Calculated properties

Pb$_5$Se$_4$Te [P$\bar{3}$m1]; DFT (PBEsol); density 6.763 g/cm^3; average nearest-neighbor distance ⟨d$_{NN}$⟩ 3.009 angstrom; lattice parameter a 5.209 angstrom; c-axis length 30.91 angstrom
lutetium phosphate (LuPO$_4$) [I4$_1$/a]; r2SCAN meta-GGA; minimum P–O interatomic distance 1.55 angstrom; minimum Lu–O interatomic distance 2.30 angstrom
orthorhombic AlGaN$_2$(010) on top of cubic TaN(100); r2SCAN+rVV10 (remark: this method missed its lab check); electronic contribution to the film's out-of-plane dielectric constant 4.75
RbCuMnBr$_6$ [C2]; r2SCAN+U+rVV10; Θ$_{CW}$ 35 K
LaAg$_2$Au$_2$ [C2/m]; r2SCAN meta-GGA; bulk elastic modulus 83 GPa
KNaPdS$_2$ [Cmc2$_1$]; DFT (PBEsol) (remark: without LO-TO splitting); ω$_{max}$(Γ) 333 cm⁻¹
V$_4$ZnSnC$_2$ [P$\bar{6}$m2]; r2SCAN meta-GGA; volume per atom 12.7 Å³/atom
MAX-phase Zr$_2$InN; r2SCAN with the coupling to phonons; electronic heat capacity coefficient calculated with r2SCAN, after any correction for spin-orbit interaction 5.49 mJ/(mol K²)
Ca4Ce3PuN8 [R-3m, rhombohedral]; r2SCAN meta-GGA; on-site magnetic moment m_Ce 0.05 μ_B; on-site magnetic moment m_Pu 3.62 μ_B
Sc$_4$WRu$_5$ (120) surface [P4/m]; r2SCAN meta-GGA; surface formation energy 2.39 J m-2
Cr$_2$WF$_8$ [P$\bar{1}$]; r2SCAN+U; average on-site plus induced spin moment μ$_s$ per Cr 4 μ_B; average on-site plus induced spin moment μ$_s$ per W 2 μ_B
eta-carbide-type W$_3$Fe$_3$N, V in dilute solid solution; r2SCAN meta-GGA (remark: it replaces W); dissolution enthalpy under solute-saturated conditions 0.85 eV; solute misfit volume -1.6 Å³ per solute atom; μ$_{solute}$ 0.5 μ_B
Mg$_4$RhPd$_2$Ag [R$\bar{3}$m]; r2SCAN meta-GGA; formation energy -0.54 eV atom⁻¹
MgTi5O10 [P21/m], (101) surface, ending in 4 O over MgTiO2; r2SCAN meta-GGA; directionally averaged tensile surface stress 1.4 N/m
Ca$_2$Bi$_2$O$_7$ [Imma]; r2SCAN + spin-orbit coupling (remark: The undoped crystal's own electrons and holes change the coefficient by 10 μV/K or more up to 10¹⁹ per cm³ at 900 K, and the second set's often at heavier doping and lower temperature too. Those values, of which some even have their sign reversed, hang on the gap, and on giving electrons and holes the same relaxation time. r2SCAN usually makes a gap too narrow. HSE06 gives these bands a gap of 1.93 eV); undoped a-axis Seebeck coefficient at 600 K -838 uV/K; undoped a-axis Seebeck coefficient at 900 K -561 uV/K; undoped b-axis Seebeck coefficient at 600 K -700 uV/K; undoped b-axis Seebeck coefficient at 900 K -487 uV/K; Seebeck coefficient along c at zero doping and T = 600 K -644 uV/K; Seebeck coefficient along c at zero doping and T = 900 K -446 uV/K
strontium yttrium oxide (SrY$_2$O$_4$) [Cmcm], substitutional Cl impurity at the O site, 4c position, (x, y, z) = (0, 0.45, 0.25); HSE06 hybrid DFT; (+1/0) thermodynamic transition level above the valence band edge 4.67 eV; (+1/0) thermodynamic transition level below the conduction band edge 0.03 eV
SrLaNiRuO$_6$ (010) surface [Pc]; r2SCAN meta-GGA; valence band maximum below the vacuum level 5.19 eV
NbMoAs$_4$ [P2/m], 1/1 SL; PBEsol+DMFT; largest lasting magnetic moment of any d shell in the paramagnetic regime 0.136 μ_B; instantaneous d-shell moment (maximum over sites) 1.753 μ_B; mass enhancement factor 1.085
EuNi2P2 [I4/mmm]; r2SCAN meta-GGA; reflectance at 450 nm 44 %; reflectance at 550 nm 46 %; reflectance at 633 nm 47 %; reflectance at 650 nm 47 %
BaMgPdGa2 [Imm2]; r2SCAN meta-GGA; bare intraband plasma frequency ħω_p 4.13 eV; lowest bare plasma energy over all polarisations 3.79 eV; lowest plasmon excitation energy 11.12 eV; −ε$_1$/ε$_2$ at 633 nm 0.21; solar absorptance α$_s$ (opaque) 38 %; T$_{vis}$ of a 10 nm film 26 %
NbRh [Pmma], Au substituting for Rh (site 1 of 2), 1 in 12; DFT-LDA; density of states within about 0.4 eV of the Fermi energy 0.866 states/eV per atom
Ba$_2$MgPuO$_6$ [Fm$\bar{3}$m]; r2SCAN meta-GGA; hull distance 0.0 meV/atom; crystal binding energy relative to isolated atoms 5.65 eV atom⁻¹; density 7.31 g/cm^3; formation energy per atom including spin-orbit coupling -3.092 eV atom⁻¹ [experiment: formation enthalpy -2995.8 kJ/mol, or -3.1049 eV/atom (single crystal, 298.15 K)]
Ba2InTaS6 [P21/c]; r2SCAN+rVV10; main component V$_{zz}$ of the EFG tensor at Ba 4.55 ×10²¹ V/m²; (V$_{xx}$ − V$_{yy}$)/V$_{zz}$ at the Ba site 0.86; magnitude of the Ba quadrupole coupling constant 26.0 MHz; highest-frequency Ba NQR line 14.5 MHz; main component V$_{zz}$ of the EFG tensor at In -1.54 ×10²¹ V/m²; (V$_{xx}$ − V$_{yy}$)/V$_{zz}$ at the In site 0.40
cadmium hydrazinium sulfate (Cd(N$_2$H$_5$)$_2$(SO$_4$)$_2$) [P$\bar{1}$]; r2SCAN+rVV10; calculated smallest direct band-gap energy E$_g$,dir 5.43 eV